Q: What does LDA give for Ac2NOBr (#119)?
A: The unit cell volume (10 atoms) is 232.2 Å³ and the volume per atom is 23.22 Å³.

Q: What does rev-vdW-DF2 give for BeCaAsI (#164)?
A: The volume of the conventional unit cell (8 atoms) is 196.4 Å³.

Task: estimate the HSE06 result for the magnesium zirconium tin oxide Mg2ZrSnO6 (#146).
Answer: cell volume (hexagonal axes) 338.5 Å³ and number of atoms in the cell 30

Q: What does r2SCAN give for the rubidium zirconium oxide Rb2ZrO3 (#62)?
A: The volume of the conventional unit cell (24 atoms) is 469.4 Å³.

Task: estimate the r2SCAN result for intermetallic SrMg3Ga2 (#12).
Answer: volume of the conventional unit cell (Z = 4) 578.9 Å³

Q: What does r2SCAN give for Ta4KO9F3 (#198)?
A: The unit cell volume (68 atoms) is 1180 Å³.

Task: estimate the r²SCAN+D3(BJ) result for Na4SeSO8 (#22).
Answer: unit cell volume 720.8 Å³, number of formula units Z 4 and volume per atom 12.87 Å³

Q: What does HSE06 give for Tl2O6BrCl (R3m)?
A: The unit cell volume (hexagonal axes, 30 atoms) is 580.3 Å³.

Task: estimate the r2SCAN result for AlFr3Ge2O7 (#15).
Answer: unit cell volume (Z = 4) 1071 Å³

Task: estimate the MACE-MPA-0+D3(BJ) (machine-learned potential) result for rhombohedral Sb2Se3 (R-3m).
Answer: volume of the conventional unit cell (hexagonal axes) 391.8 Å³, number of formula units Z 3 and volume per atom 26.12 Å³

Task: estimate the r²SCAN+D3(BJ) result for BeIBr (#46).
Answer: unit cell volume 372.5 Å³ and number of atoms in the cell 12

Task: estimate the r2SCAN result for BaGa4 (I4/mmm).
Answer: cell volume V 223.5 Å³ and number of atoms in the cell 10